Computed values

| Formula | Space group | Method | Remark | Result |
|---|---|---|---|---|
| KHo2CuO4 | P-3m1 | r2SCAN | 4f moments left out | magnetic moment 0.00 μB/formula unit |
| TiNbB2 | Amm2 | r2SCAN | - | net magnetisation per formula unit 0.00 μB |
| CeSn3 | Pm-3m | optB86b-vdW | in its own antiferromagnetic order | net magnetic moment 0.00 μB per formula unit |
| CsLuZnS3 | Cmcm | r2SCAN | - | net moment per formula unit 0.00 μB |